Calculated properties

Fe2Zn [Fd-3m]; DFT (PBE); unit cell volume 303.1 Å³; number of atoms in the cell 24
AuAg5 [P4/mmm]; AM05; unit cell volume (Z = 1) 101.2 Å³
Mn2BeSi3 [I4_1md]; DFT (r2SCAN); volume of the conventional unit cell (24 atoms) 252.2 Å³
copper(I) bromide (CuBr) [P6_3/mmc]; DFT (r2SCAN); unit cell volume 89.08 Å³; number of formula units Z 2; volume per atom 22.27 Å³
ZrSnTe3 [C2/m]; hybrid DFT (HSE06); volume of the unit cell (Z = 4) 683.0 Å³
CaCo3As8O16 [P-4b2]; r2SCAN+U; unit cell volume (Z = 2) 842.8 Å³
HfVN2 [P-6m2]; PET-OMAD-S (machine-learned potential); cell volume V (Z = 1) 39.34 Å³
NiAs-type RhBi [P6_3/mmc]; SevenNet-l3i5 (machine-learned potential); cell volume (4 atoms) 86.77 Å³
Y4BSeS2 [Cmmm]; DFT (PBEsol); volume of the conventional unit cell (Z = 2) 331.7 Å³
silver (Ag) [Cmcm]; PET-OMat-S (machine-learned potential); cell volume (4 atoms) 71.41 Å³
Ca3Y3As2PS3 [Cm]; DFT (r2SCAN); cell volume (Z = 2) 574.8 Å³; volume per atom 23.95 Å³
C12H12Cl4N2O2U [P-1]; r2SCAN+rVV10; conventional cell volume 406.2 Å³; number of formula units Z 1; volume per atom 12.31 Å³
PaHfC2 [R-3m]; DFT (r2SCAN); unit cell volume (hexagonal axes, 12 atoms) 174.2 Å³
TaNb2N5 [Cmc2_1]; PET-OMat-S (machine-learned potential); unit cell volume (Z = 4) 422.3 Å³
zirconium germanate (ZrGeO4) [P4/nbm]; PBE+U+D3(BJ)-ATM; unit cell volume 125.3 Å³; number of atoms in the cell 12
In5PAs2Sb2 [I-4m2]; DFT (PBEsol); volume of the unit cell 600.2 Å³; number of atoms in the cell 20
ordered Hf0.5Zr0.5O2 [P2_1/c]; r2SCAN+rVV10; cell volume 151.6 Å³; number of atoms in the cell 12
Er4FeNi6Ga6 [Im-3m]; DFT (PBE); unit cell volume 563.0 Å³; number of formula units Z 2
BiSbF [C2/m]; r2SCAN+rVV10; conventional cell volume (12 atoms) 360.7 Å³
Zn4RhCu [I4/mmm]; DFT (PBEsol); unit cell volume (12 atoms) 191.2 Å³
Zr2SnS6 [P-3m1]; rVV10; cell volume V 209.2 Å³; number of atoms in the cell 9
trigonal tellurium [P3_121]; PBE+D3(BJ); unit cell volume (3 atoms) 95.40 Å³
Sb2STeSe [P2/m]; rVV10; volume of the unit cell (Z = 2) 291.3 Å³
In4BaAs2 [R-3m]; DFT (r2SCAN); cell volume (hexagonal axes) 586.9 Å³; number of atoms in the cell 21
Ga2AlSb3 [Imm2]; DFT (PBE); unit cell volume 363.1 Å³; number of atoms in the cell 12
δ-yttrium sulfide; r2SCAN+D3; unit cell volume (30 atoms) 706.8 Å³; volume per atom 23.56 Å³
WNbSi4 [P4/nmm]; DFT (r2SCAN); unit cell volume (12 atoms) 167.8 Å³
NiFeHfO5 [Pbam]; r2SCAN+U; cell volume 322.9 Å³; number of formula units Z 4
Cd2SiGeP3Sb [P1]; PET-MAD-S 1.6+D3(BJ) (machine-learned potential); cell volume V 187.4 Å³; number of formula units Z 1; volume per atom 23.42 Å³
GaSi2As [I-42d]; hybrid DFT (HSE06); unit-cell volume (16 atoms) 345.4 Å³
La2Au3CuAl4 [P-4m2]; DFT (r2SCAN); unit-cell volume (Z = 1) 203.3 Å³; volume per atom 20.33 Å³
titanium disulfide (TiS2) [P6_3/mmc]; r2SCAN+D3(BJ); unit cell volume (Z = 2) 115.4 Å³